At the LDA level, ε-InSe in P-6m2 shows a unit cell volume (8 atoms) of 221.2 Å³. At the PET-OMat-S (machine-learned potential) level, Eu2CdZn in P4/mmm shows a unit cell volume of 114.0 Å³ and a number of atoms in the cell of 4. According to PET-MAD-S 1.6 (machine-learned potential), Ti2Ru3PtAl2 in I-4m2 has a unit cell volume of 224.7 Å³ and a number of formula units Z of 2. According to HSE06, Ca2AlGaAs2O2 in Cm has a unit cell volume of 602.4 Å³ and a number of atoms in the cell of 32. At the r2SCAN+U level, NaLi3CoTeO6 in C2 shows a unit cell volume of 238.3 Å³ and a number of atoms in the cell of 24. According to PBE+U, TaCr3O8 in Pc has a volume of the conventional unit cell of 259.7 Å³ and a number of formula units Z of 2. At the r2SCAN level, CuNbS2 in P-6m2 shows a unit-cell volume (Z = 1) of 71.84 Å³. According to r2SCAN, Mg4BiPN6 in Cm has a unit cell volume of 302.9 Å³ and a number of formula units Z of 2.